First-principles data

trigonal CaZn2As2 (P-3m1), Al_{Zn} center by HSE06 → E(0/+) - E_VBM 1.28 eV, E_CBM - E(0/+) 0.00 eV
monoclinic Cd3S2Te (Cc) by Stillinger-Weber (force field) → energy relative to the Imm2 ordering 1.292 meV atom⁻¹
β-LiUO2(AsO4) (P-1) by r2SCAN (remark: without LO-TO splitting) → highest phonon wavenumber at q = 0 (without LO–TO splitting) 942 cm^-1
orthorhombic SiSeS (Ima2) by r2SCAN+rVV10 → energy above the convex hull 18 meV atom⁻¹, atomisation energy per atom 4.14 eV/atom, volumetric mass density 2.91 g cm⁻³; vs measured: SiSeS (phase not stated): density 2.67 g/cm³ (orthorhombic, shock-synthesised, X-ray density)
triclinic C32H28Ag2F2N2O4 (P-1) by r2SCAN+rVV10 → DOS effective mass m_d* of the conduction band 6.1 m0, effective conduction band density of states (300 K) 3.8e+20 cm^-3, ΔE to next CB 0.01 eV, effective mass (holes) 48 m0, valence-band density-of-states effective mass 11 m0, N_v at 300 K 9.4e+20 cm^-3
Zr4WCr (P4/mmm), on the lattice of Ta4WCr by HSE06 (remark: doubtful) → lowest zone-centre optic mode frequency (negative when imaginary) 70.51 cm^-1
Ba9Pt2Au4 (P-3c1) by r2SCAN → formation energy -0.69 eV/atom
SrAgScSe2S (Cmcm) by r2SCAN with spin–orbit coupling → depth of the split-off band below the valence-band maximum 0.19 eV, spin splitting of the valence band 0.00 meV, valence-band linear Rashba/Dresselhaus spin-splitting coefficient 0.00 eV Å, spin splitting of the conduction band 0.00 meV, spin-splitting coefficient α for conduction electrons 0.00 eV Å